Calculated properties

rhombohedral Ba3Nb2O8 (01-12)/orthorhombic PbZrO3 (100) stack by r2SCAN+rVV10 => work of separation 1.05 J/m², shortest distance across 2.07 Å, interface dipole 0.368 eV
orthorhombic NdGaO3 (100)/orthorhombic GdAlO3 (001) stack by r2SCAN+rVV10 => work of separation 3.60 J/m², shortest distance across 1.89 Å, interface dipole 0.660 eV
tetragonal HfO2 (101)/orthorhombic Al2TiO5 (010) stack by r2SCAN+rVV10 => work of separation 1.85 J/m², shortest distance across 1.83 Å, interface dipole -0.70 eV
fcc Au (100)/cubic NbC (100) stack by r2SCAN+rVV10 => work of separation 1.78 J/m², shortest distance across 2.24 Å, contact potential 1.42 eV
cubic TaC (100)/fcc Co (100) stack by r2SCAN+rVV10 => work of separation 2.93 J/m², shortest distance across 2.00 Å, contact potential -0.86 eV
Cu(001) on C(001) (diamond structure) by r2SCAN+rVV10 (remark: this method failed its lab check) => work of separation 2.76 J/m², work of adhesion (at most twice the metal's surface energy) 2.76 J/m², contact angle 69 degrees [lab value: Cu on C (graphite): work of adhesion = 0.315 J/m² (liquid metal, contact angle)]
trigonal MgO2H2 (0001)/antifluorite Li2O (111) stack by r2SCAN+rVV10 => work of separation 0.799 J/m², shortest distance across 1.65 Å, interface dipole -0.668 eV
monoclinic ZnWO4 (110)/orthorhombic BaZnF4 (010) stack by r2SCAN+rVV10 => work of separation 0.640 J/m², shortest distance across 1.98 Å, interface dipole 0.697 eV
L12 ScRh3 (100)/rhombohedral RbTmS2 (10-11) stack by r2SCAN+rVV10 (remark: this method failed a lab check: work of separation) => work of separation 1.75 J/m²
P63/mmc ScAl3C3(0001) on R3m MoS2(0001), fit 2 by r2SCAN+rVV10 => work of separation 1.31 J/m², shortest distance across 2.78 Å
C2/m Al2O3(100) on P-4m2 HgCdTe2(001) [zincblende (100)] by r2SCAN+rVV10 => work of separation 0.27 J/m², shortest distance across 3.02 Å, interface dipole -0.17 eV
antiperovskite Ti3AlN (100)/cubic SrO (100) stack by r2SCAN+rVV10 (remark: this method failed a lab check: work of separation) => work of separation 1.09 J/m²
P6422 TaSi2(0001) on P-4m2 InGaAs2(100) [zincblende (110)] by r2SCAN+rVV10 (remark: this method failed a lab check: work of separation) => work of separation 1.59 J/m²
rock-salt CdO (100)/orthorhombic InGaN2 (010) [wurtzite (10-10)] stack by r2SCAN+rVV10 => work of separation 1.43 J/m², shortest distance across 2.21 Å, interface dipole -1.09 eV
orthorhombic CoB (110)/cubic TaC (100) stack by r2SCAN+rVV10 => work of separation 3.20 J/m², shortest distance across 1.60 Å, contact potential 1.66 eV
tetragonal Li2CN2 (213)/trigonal La2O3 (0001) stack by r2SCAN+rVV10 => work of separation 0.729 J/m², shortest distance across 1.87 Å, interface dipole 0.379 eV
Mo(110) on TaC(001) (rock salt structure) by r2SCAN+rVV10 => work of separation 3.80 J/m², work of adhesion (at most twice the metal's surface energy) 3.80 J/m², contact angle 83 degrees, spacing 1.64 Å
P63/mmc MoS2(0001) on R-3c LaAlO3(0001) by r2SCAN+rVV10 => work of separation 0.38 J/m², shortest distance across 2.99 Å, interface dipole 0.08 eV
η′-Cu6Sn5 (110)/hexagonal Ta4AlC3 (0001) stack by r2SCAN+rVV10 => work of separation 3.43 J/m², shortest distance across 2.57 Å, contact potential -0.593 eV
cubic NaCl (110)/monoclinic ScAl3N4 (010) [wurtzite (11-20)] stack by r2SCAN+rVV10 => work of separation 0.753 J/m², shortest distance across 2.28 Å, interface dipole -0.699 eV
orthorhombic InVO4 (010)/hexagonal WSe2 (0001) stack by r2SCAN+rVV10 => work of separation 0.195 J/m², shortest distance across 3.12 Å, interface dipole 0.374 eV
fcc Cu (111)/orthorhombic PtSi (011) stack, lattice match 4 by r2SCAN+rVV10 => work of separation 2.80 J/m², shortest distance across 2.20 Å, contact potential -0.145 eV
rhombohedral B6P (01-12)/orthorhombic BiVO4 (001) stack by r2SCAN+rVV10 => work of separation 3.07 J/m², shortest distance across 1.42 Å, interface dipole -0.176 eV
cubic Cu3NbS4 (100)/orthorhombic BaTiO3 (100) stack by r2SCAN+rVV10 => work of separation 0.87 J/m², shortest distance across 1.98 Å, interface dipole 1.21 eV
Pnma BiCuS2(100) on Fm-3m SrF2(111) by r2SCAN+rVV10 => work of separation 0.40 J/m², shortest distance across 2.61 Å, interface dipole 0.65 eV
Pm-3m PrCd(100) on I41/amd In2S3(001) by r2SCAN+rVV10 (remark: this method failed a lab check: work of separation) => work of separation 2.40 J/m²
cubic TiW (110) [bcc (110)]/monoclinic ZrSe3 (001) stack by r2SCAN+rVV10 (remark: this method failed a lab check: work of separation) => work of separation 3.20 J/m²
fcc Ag (110)/tetragonal InGaP2 (100) [zincblende (110)] stack by r2SCAN+rVV10 (remark: this method failed a lab check: work of separation) => work of separation 1.43 J/m²
pyrite-type CuS2 (110)/TaN (10-10) (P-62m) stack, lattice match 2 by r2SCAN+rVV10 => work of separation 3.31 J/m², shortest distance across 2.37 Å
fcc Rh (111)/rhombohedral AgInO2 (01-12) stack by r2SCAN+rVV10 (remark: this method failed a lab check: work of separation) => work of separation 1.85 J/m²
Cmcm DyCl3(001) on F-43m GaAs(100) by r2SCAN+rVV10 => work of separation 0.174 J/m², shortest distance across 3.05 Å, interface dipole -0.455 eV
hexagonal LaCu2 (0001)/cubic ScPt3 (111) stack by r2SCAN+rVV10 => work of separation 3.22 J/m², shortest distance across 2.44 Å, contact potential -0.605 eV